SrMgSn2Se4 (strontium magnesium tin selenide) (Cmmm) was studied in HSE06 (remark: doubtful: it includes the strain energy of another functional's geometry), where its energy relative to the P2/m order equals -54.92 meV/atom.

MgCdScN (magnesium cadmium scandium nitride) (Pm) (Pm order with 33% unlike pairs) was studied in AM05 (remark: doubtful: it includes the strain energy of another functional's geometry), where its energy relative to the P2/m order equals -13.02 meV/atom.